compound; space group; method; remark; result; measured
ScIn5 intermetallic; Cmmm, #65; DFT-r2SCAN; -; "E_above_hull 82 meV/atom; energy of cohesion 2.86 eV atom⁻¹; Fermi-level density of states 0.52 per eV per atom; γ_band 7.38 mJ/(mol K²); D_calc 7.15 g/cm^3"; -
titanium tantalum selenide (TiTaSe); P4/nmm, #129; r2SCAN+rVV10; -; "E_above_hull 20 meV/atom; energy of cohesion 6.18 eV atom⁻¹; Fermi-level density of states 0.55 per eV per atom; γ_band 3.90 mJ/(mol K²); D_calc 9.21 g/cm^3; formation energy per atom including spin-orbit coupling -0.861 eV atom⁻¹"; -
LaAuPb; P63/mmc; DFT-r2SCAN; -; "E_above_hull 101 meV/atom; energy of cohesion 4.17 eV atom⁻¹; Fermi-level density of states 0.18 per eV per atom; γ_band 1.32 mJ/(mol K²); D_calc 10.82 g/cm^3; formation energy per atom including spin-orbit coupling -0.791 eV atom⁻¹"; -
KAu(IO3)4; P1, #1; DFT-r2SCAN; -; "heat capacity at constant volume (50 K) 99 J/(mol K); heat capacity at constant volume (100 K) 191 J/(mol K); heat capacity at constant volume (200 K) 293 J/(mol K); heat capacity at constant volume (298 K) 349 J/(mol K); heat capacity at constant volume (600 K) 416 J/(mol K); heat capacity at constant volume (1000 K) 436 J/(mol K)"; -
Mg2Ag3 intermetallic; Fdd2, #43; DFT-r2SCAN; -; "E_above_hull 24 meV/atom; energy of cohesion 2.56 eV atom⁻¹; Fermi-level density of states 0.26 per eV per atom; γ_band 3.10 mJ/(mol K²); D_calc 6.92 g/cm^3"; -
Ti4Nb3 intermetallic; I4/mmm, #139; DFT-r2SCAN; -; "E_above_hull 48 meV/atom; energy of cohesion 5.39 eV atom⁻¹; Fermi-level density of states 1.21 per eV per atom; γ_band 19.95 mJ/(mol K²); D_calc 6.31 g/cm^3"; -
α-Pt2Si; -; DFT-r2SCAN; -; "E_above_hull 0.0 meV/atom; energy of cohesion 6.11 eV atom⁻¹; Fermi-level density of states 0.23 per eV per atom; γ_band 1.65 mJ/(mol K²); D_calc 14.99 g/cm^3; formation energy per atom including spin-orbit coupling -0.733 eV atom⁻¹"; density 16.268 g/cm³ (X-ray), formation enthalpy -0.73719 eV/atom
Fe0.75Zr0.05B0.2 glass; -; DFT-r2SCAN; a learned potential made the glass; "vibrational entropy (300 K) 3.02 k_B per atom; zero-point energy 48.7 meV/atom"; -
Rb4AuO; Cmcm; r2SCAN+rVV10; -; "E_above_hull 18 meV/atom; energy of cohesion 2.30 eV atom⁻¹; Fermi-level density of states 0.20 per eV per atom; γ_band 2.82 mJ/(mol K²); D_calc 3.77 g/cm^3; formation energy per atom including spin-orbit coupling -0.618 eV atom⁻¹"; -
Y2Rh3Ir; R-3m; DFT-r2SCAN; -; "E_above_hull 0.0 meV/atom; energy of cohesion 6.08 eV atom⁻¹; Fermi-level density of states 0.47 per eV per atom; γ_band 6.66 mJ/(mol K²); D_calc 10.66 g/cm^3; formation energy per atom including spin-orbit coupling -0.804 eV atom⁻¹"; -
niobium germanide (Nb4Ge3); Pbam, #55; PET-MAD, harmonic, at constant volume, on a structure that the potential relaxed and DFT didn't; -; constant-volume heat capacity C_V at 298 K (MLIP, harmonic approximation) 163.1 J/(mol K); -
lanthanum bismuth selenide (La3Bi2Se); Immm, #71; r2SCAN+rVV10; -; "E_above_hull 19 meV/atom; energy of cohesion 5.02 eV atom⁻¹; Fermi-level density of states 0.36 per eV per atom; γ_band 5.10 mJ/(mol K²); D_calc 7.52 g/cm^3; formation energy per atom including spin-orbit coupling -1.600 eV atom⁻¹"; -
NbNi7; Fm-3m; PBEsol+DMFT; -; electronic specific heat coefficient 42.672 mJ/(mol K²); -
barium indium gallium germanide (Ba3InGaGe2); Imm2, #44; DFT-r2SCAN; -; "E_above_hull 23 meV/atom; energy of cohesion 3.39 eV atom⁻¹; Fermi-level density of states 0.37 per eV per atom; γ_band 6.09 mJ/(mol K²); D_calc 5.34 g/cm^3"; -
V4SbTe8; F-43m, #216; r2SCAN+rVV10; -; "E_above_hull 83 meV/atom; energy of cohesion 3.70 eV atom⁻¹; Fermi-level density of states 0.73 per eV per atom; γ_band 22.5 mJ/(mol K²); D_calc 6.15 g/cm^3; formation energy per atom including spin-orbit coupling -0.416 eV atom⁻¹"; -
HoAsO; Imm2, #44; DFT-r2SCAN; -; "E_above_hull 4 meV/atom; Fermi-level density of states 0.13 per eV per atom; γ_band 0.93 mJ/(mol K²); D_calc 7.85 g/cm^3"; -